We ran LAK on Pb3SSe2 in C2/m (C2/m order) (remark: doubtful: it includes the strain energy of another functional's geometry) and found that its energy relative to the C2/c order is -1.093 meV/atom.